DFT results

Within r2SCAN, YCo2RhB in #123 is found to have an E_form of -0.4 eV per atom.

BaAg(SeO4)2 in #2 was studied in r2SCAN, where its Neel temperature equals 2.6 K, its T_ord (mean field) equals 4.0 K, its Curie–Weiss temperature equals -2.9 K, its bandwidth of spin-wave excitations equals 2.5 meV, its maximum spin wave speed c_max equals 1.4 km s⁻¹ and its spin-wave velocity along the slowest direction equals 0.43 km s⁻¹.